[DFT-r2SCAN] trigonal Be3PdPt2 [P-3m1, No. 164]: shortest Pt–Be distance = 2.44 Å, shortest Pd–Be distance = 2.45 Å